Computed values

Q: What does DFT-PBEsol give for Zr6GaSb (space group Pm-3, #200)?
A: The unit cell volume is 166.1 Å³, the number of atoms in the cell is 8 and the volume per atom is 20.76 Å³.

Q: What does DFT-PBEsol give for CdPbSTe (space group Pmm2, #25)?
A: The unit cell volume (Z = 1) is 115.7 Å³ and the volume per atom is 28.92 Å³.